Formula & Space group & Method & Δn & Optical index n & experiment \\
\hline
alpha-zirconium nitride iodide & - & r2SCAN, of the electrons alone, at long wavelengths & 0.491 & 2.438 & - \\
Li$_2$TiO$_3$ (lithium metatitanate) & C2/m, no. 12 & HSE06, of the electrons alone, at long wavelengths & 0.275 & 2.014 & - \\
Zn$_2$(TeO$_3$)Cl$_2$ & P2$_1$/c, no. 14 & r2SCAN, of the electrons alone, at long wavelengths & 0.045 & 1.815 & - \\
KPb$_2$SbTe$_4$ & R$\bar{3}$m, no. 166 & r2SCAN, of the electrons alone & 1.429 & 3.981 & - \\
Ta2O3BrCl3 & C2/m & r2SCAN, of the electrons alone & 0.205 & 1.955 & - \\
KIBrCl & C2/m, no. 12 & r2SCAN, of the electrons alone, at long wavelengths & 0.897 & 1.929 & - \\
ZrBr$_4$ (zirconium tetrabromide) & P2$_1$/c, no. 14 & r2SCAN, of the electrons alone, at long wavelengths & 0.087 & 2.126 & - \\
RbAuTe & Pmma, no. 51 & r2SCAN, of the electrons alone, at long wavelengths & 1.074 & 2.488 & - \\
KNaNb$_2$O$_6$ (potassium sodium niobate) & R3, no. 146 & r2SCAN, of the electrons alone, at long wavelengths & 0.081 & 2.216 & Na0.5K0.5NbO3 (alloy, Amm2): refractive index 2.247 (film, at 670 nm, in the basal plane, 298 K, waveguide refractometry) \\
Na2Ti6O13 & C2/m & HSE06, of the electrons alone, at long wavelengths & 0.228 & 2.073 & - \\
NaBe$_4$P$_3$ & R$\bar{3}$m, no. 166 & r2SCAN, of the electrons alone, at long wavelengths & 0.285 & 2.760 & - \\
Bi(TeO$_3$)F & P2$_1$/c, no. 14 & r2SCAN, of the electrons alone, at long wavelengths & 0.238 & 2.137 & - \\
PbBi$_2$Se$_4$ & R$\bar{3}$m, no. 166 & r2SCAN, of the electrons alone, at long wavelengths & 0.660 & 4.006 & - \\
zircon-type NbBO$_4$ & - & r2SCAN, of the electrons alone & 0.016 & 2.335 & - \\
Mg(SCN)$_2$ (magnesium thiocyanate) & C2/m, no. 12 & r2SCAN, of the electrons alone & 0.424 & 1.785 & - \\
Bi$_2$TaSbO$_8$ & P$\bar{1}$, no. 2 & HSE06, of the electrons alone, at long wavelengths & 0.162 & 2.186 & - \\
ZnAl$_2$SiP$_4$ & P$\bar{4}$2m, no. 111 & r2SCAN, of the electrons alone, at long wavelengths & 0.040 & 2.875 & - \\
TlCNO & Ima2, no. 46 & r2SCAN, of the electrons alone, at long wavelengths & 0.152 & 2.084 & - \\
Sc(CN2)F & P4/mbm & HSE06, of the electrons alone, at long wavelengths & 0.376 & 1.798 & - \\
Ba$_2$PtTe & R$\bar{3}$m, no. 166 & r2SCAN, of the electrons alone, at long wavelengths & 0.140 & 2.725 & - \\
CsBi$_2$ClF$_6$ & Cmcm, no. 63 & r2SCAN, of the electrons alone, at long wavelengths & 0.042 & 1.769 & - \\
YBr4O(ClO2) & Pc & r2SCAN, of the electrons alone & 0.628 & 2.022 & - \\
AgCuSe (copper silver selenide) & Cmcm, no. 63 & HSE06, of the electrons alone, at long wavelengths & 0.342 & 2.840 & - \\
CsBi$_5$S$_8$ & C2/m, no. 12 & r2SCAN, of the electrons alone, at long wavelengths & 0.471 & 3.049 & - \\
CsClO$_2$ & Cmcm, no. 63 & r2SCAN, of the electrons alone, at long wavelengths & 0.176 & 1.611 & - \\
Mo$_2$O$_6$·H$_2$O & P$\bar{1}$, no. 2 & r2SCAN, of the electrons alone, at long wavelengths & 0.459 & 2.216 & - \\
Cs$_2$NaGaAs$_2$ & Ibam, no. 72 & r2SCAN, of the electrons alone, at long wavelengths & 0.448 & 2.573 & - \\
CsLiHf$_2$S$_5$ & C2/m, no. 12 & r2SCAN, of the electrons alone, at long wavelengths & 0.481 & 2.338 & - \\
molybdenum trioxide-II & P2$_1$/m, no. 11 & r2SCAN, of the electrons alone, at long wavelengths & 0.383 & 2.252 & MoO3 (Pnma): refractive index 2.3 \\
YBi$_2$S$_4$Br & C2/m, no. 12 & r2SCAN, of the electrons alone & 0.262 & 2.922 & - \\
PbTi(BO3)2 & R-3 & HSE06, of the electrons alone, at long wavelengths & 0.100 & 2.064 & - \\
RbNa$_3$(SO$_4$)$_2$ & P$\bar{3}$m1, no. 164 & r2SCAN, of the electrons alone, at long wavelengths & 0.002 & 1.513 & - \\